[diffusion Monte Carlo on cohesion (with LDA's fixed nodes, against r2SCAN+rVV10)] RbSbS2 (space group P-1): correction by diffusion Monte Carlo to the cohesive energy = -0.16 eV per atom
[diffusion Monte Carlo on cohesion (with LDA's fixed nodes, against r2SCAN+rVV10)] rhombohedral Al₄C₃: correction by diffusion Monte Carlo to the cohesive energy = -0.17 eV per atom